First-principles data

At the HSE06 level, CaMg2CdO4 (space group Cmmm) shows a mean distance from Cd to its 6 nearest neighbours of 2.273 Å.